Simulation summary

r2SCAN meta-GGA gives AuMgPd [Cm] a volume of the unit cell (Z = 4) of 195.2 Å³ and a volume per atom of 16.27 Å³.
PET-OMAD-S (machine-learned potential) gives CrB-type SiY a volume of the unit cell of 168.4 Å³ and a number of formula units Z of 4.
r2SCAN meta-GGA gives CoV7 [Im-3m] a volume of the unit cell (Z = 2) of 202.9 Å³.
r2SCAN meta-GGA gives LuMg [Fd-3m] a volume of the unit cell (Z = 8) of 415.0 Å³.
r2SCAN+SOC predicts that VW3N4 [Imm2] has a volume of the unit cell (Z = 2) of 156.7 Å³.
HSE06 hybrid DFT gives Cs2F6Si [P-3m1] a volume of the unit cell of 166.2 Å³ and a number of formula units Z of 1.
r2SCAN meta-GGA gives PbZn3TeSeS2 [Pm] a volume of the unit cell (Z = 1) of 201.6 Å³.
r2SCAN meta-GGA predicts that Mo8Ta3W [Immm] has a volume of the unit cell (Z = 2) of 389.4 Å³.
r2SCAN meta-GGA predicts that B2MoNb [Pmc2_1] has a volume of the unit cell of 86.80 Å³ and a number of atoms in the cell of 8.
r2SCAN+D3(BJ) gives stibnite S3Sb2 [Pnma] a volume of the unit cell of 489.4 Å³ and a number of formula units Z of 4.
DFT (PBE) predicts that La2MgSi2 [P4/mbm] has a volume of the unit cell (10 atoms) of 253.3 Å³ and a volume per atom of 25.33 Å³.
r2SCAN+U predicts that CuLa5Ni4O20Sr5 [P1] has a volume of the unit cell of 456.8 Å³ and a number of formula units Z of 1.
r2SCAN+rVV10 gives CaF5Sn [P-1] a volume of the unit cell (14 atoms) of 191.2 Å³.
SevenNet-0 (machine-learned potential) gives BaPbCu4O6 [C2/m] a volume of the unit cell of 357.0 Å³ and a number of atoms in the cell of 24.
r2SCAN meta-GGA gives CaMgAlSiP [P3m1] a volume of the unit cell of 106.4 Å³ and a number of atoms in the cell of 5.
r2SCAN meta-GGA predicts that ThCr2Si2-type Co2RbSe2 has a volume of the unit cell of 219.0 Å³ and a number of formula units Z of 2.
HSE06 hybrid DFT predicts that IrAg2Cu3 [P2/m] has a volume of the unit cell (Z = 1) of 84.64 Å³.
r2SCAN meta-GGA predicts that SbSc2Te [R-3m] has a volume of the unit cell (hexagonal axes, Z = 3) of 306.7 Å³.
SevenNet-l3i5 (machine-learned potential) predicts that cubic In2S4Zn has a volume of the unit cell of 1242 Å³ and a number of formula units Z of 8.
DFT (PBE) gives Co12Ge7Lu2 [P-6] a volume of the unit cell (21 atoms) of 279.7 Å³.
r2SCAN meta-GGA gives AuCa2Pd3 [R-3m] a volume of the unit cell (hexagonal axes, Z = 3) of 348.4 Å³ and a volume per atom of 19.36 Å³.
HSE06 hybrid DFT gives Cu2InPSe4 [I-42m] a volume of the unit cell of 386.6 Å³ and a number of atoms in the cell of 16.
r2SCAN+U gives BaLiMnO3 [Immm] a volume of the unit cell (Z = 4) of 360.2 Å³.
PET-OMat-S (machine-learned potential) gives Ir3PtPd3Al [C2/c] a volume of the unit cell (Z = 4) of 472.1 Å³.
PET-MAD-S 1.6 (machine-learned potential) predicts that face-centered cubic Ti has a volume of the unit cell (4 atoms) of 70.92 Å³ and a volume per atom of 17.73 Å³.
MACE-MPA-0 (machine-learned potential) predicts that NaCl-type ErS (remark: not the ground state) has a volume of the unit cell of 163.0 Å³ and a number of atoms in the cell of 8.
PBE+D3(BJ) predicts that HfMoReSe8W [Pmm2] has a volume of the unit cell (12 atoms) of 245.1 Å³ and a volume per atom of 20.43 Å³.
r2SCAN+D3(BJ) predicts that Cu4LiNa3S4 [C2/m] has a volume of the unit cell (24 atoms) of 393.2 Å³.
r2SCAN+rVV10 gives C5GeSi5Sn [Pmm2] a volume of the unit cell of 150.7 Å³ and a number of atoms in the cell of 12.
r2SCAN+rVV10 predicts that Br6Cd2Sr [C2/m] has a volume of the unit cell of 615.4 Å³, a number of atoms in the cell of 18 and a volume per atom of 34.19 Å³.
optB88-vdW predicts that Pd5AgSe [P4/mmm] has a volume of the unit cell of 118.3 Å³ and a number of atoms in the cell of 7.
DFT (PBEsol) gives simple cubic As a volume of the unit cell of 19.54 Å³ and a number of atoms in the cell of 1.